Simulation summary

| Compound | Symmetry | Method | Perceptual lightness L* | a* | b* | C* |
|---|---|---|---|---|---|---|
| V₃Mo₃B₄ | Amm2, orthorhombic | DFT (r2SCAN) | 79 | 2 | 5 | 5 |
| NdHg2 | P6/mmm | DFT (r2SCAN) | 78 | 3 | 5 | 6 |
| Ca₈Au₂Sn | C2/m, monoclinic | DFT (r2SCAN) | 79 | 5 | 4 | 6 |
| Ba2Cu4GaGe3 | P-4m2 | DFT (r2SCAN) | 76 | 4 | 19 | 19 |